Simulation summary

Er3NiAl3Ge2 (No. 189) by DFT (r2SCAN) => elastic constant (C11) 160 GPa, elastic constant (C12) 58.6 GPa, elastic constant (C13) 64.3 GPa, elastic constant (C33) 193 GPa, elastic constant (C44) 99.4 GPa
cubic perovskite SrTaO3 by DFT (r2SCAN) => elastic constant (C11) 407 GPa, elastic constant (C12) 97.6 GPa, elastic constant (C44) 59.6 GPa
Sn5GeSe6 (C2/m) by r2SCAN+rVV10 => elastic constant (C11) 99.0 GPa, elastic constant (C12) 26.0 GPa, elastic constant (C13) 41.9 GPa, elastic constant (C22) 98.0 GPa, elastic constant (C23) 42.7 GPa, elastic constant (C33) 83.0 GPa
orthorhombic PdSe2 by r2SCAN+rVV10 => elastic constant (C11) 149 GPa, elastic constant (C12) 30.3 GPa, elastic constant (C13) 33.3 GPa, elastic constant (C22) 189 GPa, elastic constant (C23) 24.5 GPa, elastic constant (C33) 31.1 GPa